Calculated properties

1. HfNbMn₂ (P4/mmm): r²SCAN energy above hull 129 meV/atom, cohesive energy 4.83 eV/atom, states at Fermi level 0.52 per eV per atom, unenhanced Sommerfeld coefficient 4.88 mJ/(mol K²), density 9.30 g/cm³, formation energy with spin-orbit coupling -0.018 eV/atom